FeMn3Nb4 [Pmmm, No. 47]; PBEsol+DMFT; coefficient of the T-linear term in the electronic heat capacity: 21.160 mJ/(mol K²)
Ni2RhCr [F222, No. 22], biaxial ε∥ = +2.4%, (001) plane; PBEsol+DMFT; coefficient of the T-linear term in the electronic heat capacity: 38.888 mJ/(mol K²)
Ba2IrNiZn6 [R-3m], -2% uniaxial strain along [1-100]; PBEsol+DMFT; coefficient of the T-linear term in the electronic heat capacity: 8.21 mJ/(mol K²)
CoNiCu4 [P4/mmm]; PBEsol+DMFT; coefficient of the T-linear term in the electronic heat capacity: 38.040 mJ/(mol K²)